Ir2GeSi in P21/m | r²SCAN | field gradient Vzz (Ge) -8.25 ×10²¹ V/m² | field gradient's asymmetry (Ge) 0.13 | quadrupole coupling size (Ge) 39.1 MHz | highest NQR line (Ge) 6.50 MHz | field gradient Vzz (Si) -3.02 ×10²¹ V/m²
N1 S3 Te3 Y8 in R-3m | r2SCAN+rVV10 | field gradient Vzz (S) 1.25 ×10²¹ V/m² | field gradient's asymmetry (S) 0.82 | quadrupole coupling size (S) 2.10 MHz | highest NQR line (S) 1.16 MHz
Ga1 In5 Zn1 in C2/c | r²SCAN | field gradient Vzz (Zn) 3.03 ×10²¹ V/m² | field gradient's asymmetry (Zn) 0.72 | quadrupole coupling size (Zn) 8.94 MHz | highest NQR line (Zn) 2.48 MHz | field gradient Vzz (Ga) -5.47 ×10²¹ V/m² | field gradient's asymmetry (Ga) 0.28
Ca1 Hf1 Mg14 in P4/mmm | r²SCAN | field gradient Vzz (Ca) 0.62 ×10²¹ V/m² | field gradient's asymmetry (Ca) 0.00 | quadrupole coupling size (Ca) 0.610 MHz | highest NQR line (Ca) 0.131 MHz | field gradient Vzz (Hf) -3.45 ×10²¹ V/m² | field gradient's asymmetry (Hf) 0.00
Ca3 P6 Pu1 Th2 in C2/m | r2SCAN+rVV10 | field gradient Vzz (Th) 9.96 ×10²¹ V/m² | field gradient's asymmetry (Th) 0.04 | quadrupole coupling size (Th) 749 MHz | highest NQR line (Th) 225 MHz
Ba2 Rb4 Sb4 Sn1 in Cc | r2SCAN+rVV10 | field gradient Vzz (Sn) -3.05 ×10²¹ V/m² | field gradient's asymmetry (Sn) 0.87
Ca1 Ir1 La3 in P-1 | r²SCAN | field gradient Vzz (Ca) -3.34 ×10²¹ V/m² | quadrupole coupling size (Ca) 3.29 MHz | highest NQR line (Ca) 0.680 MHz
Au2 Ca2 Y1 in P4/mbm | r²SCAN | field gradient Vzz (Ca) -1.46 ×10²¹ V/m² | field gradient's asymmetry (Ca) 0.92 | quadrupole coupling size (Ca) 1.44 MHz | highest NQR line (Ca) 0.280 MHz | field gradient Vzz (Y) 3.87 ×10²¹ V/m² | field gradient's asymmetry (Y) 0.00
Pt1 Ru1 Ti2 in P4/mmm | r²SCAN | field gradient Vzz (Ti) 0.22 ×10²¹ V/m² | field gradient's asymmetry (Ti) 0.00 | quadrupole coupling size (Ti) 1.29 MHz | highest NQR line (Ti) 0.275 MHz | field gradient Vzz (Ru) -1.61 ×10²¹ V/m² | field gradient's asymmetry (Ru) 0.00
Al1 C2 P1 V4 in P-6m2 | r²SCAN | field gradient Vzz (Al) -3.65 ×10²¹ V/m² | field gradient's asymmetry (Al) 0.00 | quadrupole coupling size (Al) 12.9 MHz | highest NQR line (Al) 3.88 MHz | field gradient Vzz (C) 0.18 ×10²¹ V/m² | field gradient's asymmetry (C) 0.00
double perovskite Ba2YBiO6 | r²SCAN | field gradient Vzz (Ba) 0.00 ×10²¹ V/m² | field gradient Vzz (Y) 0.00 ×10²¹ V/m² | field gradient Vzz (Bi) 0.00 ×10²¹ V/m² | field gradient Vzz (O) 7.43 ×10²¹ V/m² | field gradient's asymmetry (O) 0.00 | quadrupole coupling size (O) 4.60 MHz
Cu5 Pd6 Ti1 in Cmmm | r²SCAN | field gradient Vzz (Ti) 0.85 ×10²¹ V/m² | field gradient's asymmetry (Ti) 0.38 | quadrupole coupling size (Ti) 5.06 MHz | highest NQR line (Ti) 1.07 MHz